1. K3Hg4 (Immm): r2SCAN DOS at E_F with SOC 0.43 per eV per atom
2. Ta2RhPd (I4/mmm, no. 139): r2SCAN DOS at E_F with SOC 0.71 per eV per atom
3. Ba3Pb2PaO9 (P-3m1, no. 164): r2SCAN DOS at E_F with SOC 0.13 per eV per atom
4. Ca2RuAuN (P4/mmm): r2SCAN DOS at E_F with SOC 0.39 per eV per atom
5. La5Bi4Se (Immm, no. 71): r2SCAN+rVV10 DOS at E_F with SOC 0.32 per eV per atom
6. Hf2FeRu (P4/mmm): r2SCAN DOS at E_F with SOC 0.26 per eV per atom, atomisation energy per atom including spin-orbit effects 6.18 eV/atom
7. La4Pt (I4/m, no. 87): r2SCAN DOS at E_F with SOC 0.76 per eV per atom, atomisation energy per atom including spin-orbit effects 4.59 eV/atom
8. MgAuZn11 (C2/m, no. 12): r2SCAN DOS at E_F with SOC 0.28 per eV per atom
9. Pd5Cu4Au4 (I4/m, no. 87): r2SCAN DOS at E_F with SOC 0.39 per eV per atom
10. ZrNi4Sb (F-43m, no. 216): r2SCAN DOS at E_F with SOC 0.20 per eV per atom
11. MgHf2C (P63/mmc, no. 194): r2SCAN DOS at E_F with SOC 0.55 per eV per atom, atomisation energy per atom including spin-orbit effects 5.88 eV/atom
12. FeCo2SnN (P4/mmm, no. 123): r2SCAN DOS at E_F with SOC 0.28 per eV per atom
13. Sr2Pd4Sn3Sb (P-4m2, no. 115): r2SCAN DOS at E_F with SOC 0.44 per eV per atom
14. TiMnRhSn (F-43m): r2SCAN DOS at E_F with SOC 0.66 per eV per atom
15. La2Ir3Ga5 (Ibam): r2SCAN DOS at E_F with SOC 0.46 per eV per atom
16. CaCuAu4Ga2 (R-3m): r2SCAN DOS at E_F with SOC 0.33 per eV per atom
17. Pd7AgTe2 (I4/mmm, no. 139): r2SCAN DOS at E_F with SOC 0.53 per eV per atom
18. Hg2NiPoO6 (R-3): r2SCAN+U DOS at E_F with SOC 0.02 per eV per atom
19. La3Au2 (I4/mmm, no. 139): r2SCAN DOS at E_F with SOC 0.86 per eV per atom
20. Ba4PuO5 (I4, no. 79): r2SCAN DOS at E_F with SOC 0.29 per eV per atom
21. HfZrBiSb (P-6m2, no. 187): r2SCAN+rVV10 DOS at E_F with SOC 0.33 per eV per atom
22. Mg2Ir2Zn3 (C2/m, no. 12): r2SCAN DOS at E_F with SOC 0.27 per eV per atom, atomisation energy per atom including spin-orbit effects 3.21 eV/atom
23. Pd3Pt2Au3 (Immm, no. 71): r2SCAN DOS at E_F with SOC 0.86 per eV per atom
24. Ca2Pt3AuGa4 (P-4m2, no. 115): r2SCAN DOS at E_F with SOC 0.49 per eV per atom
25. Ca3InSn2 (P4/mmm, no. 123): r2SCAN DOS at E_F with SOC 0.39 per eV per atom
26. Zn3Cr4PaO12 (Im-3, no. 204): r2SCAN+U DOS at E_F with SOC 0.35 per eV per atom
27. Ac2BiI2 (R-3m): r2SCAN+rVV10 DOS at E_F with SOC 0.34 per eV per atom
28. AgIn3Sb2Te2 (P-4m2, no. 115): r2SCAN+rVV10 DOS at E_F with SOC 0.006 per eV per atom
29. TaAgAu4 (P4/mmm, no. 123): r2SCAN DOS at E_F with SOC 0.43 per eV per atom
30. Ti2IrPd (P4/mmm): r2SCAN DOS at E_F with SOC 0.86 per eV per atom
31. SrAu2Ge2 (P4/nmm, no. 129): r2SCAN DOS at E_F with SOC 0.34 per eV per atom
32. Hf2AuN (Cmcm, no. 63): r2SCAN DOS at E_F with SOC 0.27 per eV per atom